Simulation summary

formula & symmetry & theory & total magnetic moment [μB/formula unit] \\
\hline
double perovskite Ba2YSbO6 & Fm-3m & DFT-PBEsol & 0.00 \\